Calculated properties

r2SCAN meta-GGA run on monoclinic Gd2TiO5 (space group P21/c), at 600 K finished: median mean free path of heat-carrying phonons = 16 nm, median phonon group velocity (heat-carrying modes) = 2.7 km s⁻¹, median τph (heat carriers) = 5.3 ps
r2SCAN meta-GGA run on ZnBeS2 (space group Cm), at 600 K finished: median mean free path of heat-carrying phonons = 81 nm, median phonon group velocity (heat-carrying modes) = 3.4 km s⁻¹, median τph (heat carriers) = 21 ps
r2SCAN meta-GGA run on orthorhombic KNd2CuS4 (space group Cmcm), at 600 K finished: median mean free path of heat-carrying phonons = 13 nm, median phonon group velocity (heat-carrying modes) = 2.2 km s⁻¹, median τph (heat carriers) = 5.4 ps
r2SCAN meta-GGA run on L12 Ni3Sn, at 300 K finished: median mean free path of heat-carrying phonons = 13 nm, median phonon group velocity (heat-carrying modes) = 2.5 km s⁻¹, median τph (heat carriers) = 5.0 ps
r2SCAN meta-GGA run on BaMg2V2O8 (space group R-3), at 300 K finished: median mean free path of heat-carrying phonons = 9.0 nm, median phonon group velocity (heat-carrying modes) = 2.7 km s⁻¹, median τph (heat carriers) = 4.1 ps
r²SCAN+U+rVV10 run on tetragonal Sr4Mn3O8Cl2 (space group I4/mmm), at 300 K finished: median mean free path of heat-carrying phonons = 19 nm, median phonon group velocity (heat-carrying modes) = 3.1 km s⁻¹, median τph (heat carriers) = 6.5 ps
r2SCAN meta-GGA run on monoclinic Ga7BN8 (space group Cm), at 300 K finished: median mean free path of heat-carrying phonons = 210 nm, median phonon group velocity (heat-carrying modes) = 4.2 km s⁻¹, median τph (heat carriers) = 40 ps
r2SCAN meta-GGA run on cubic Ca3Y2Si3O12 (space group Ia-3d), at 300 K finished: median mean free path of heat-carrying phonons = 14 nm, median phonon group velocity (heat-carrying modes) = 3.4 km s⁻¹, median τph (heat carriers) = 4.2 ps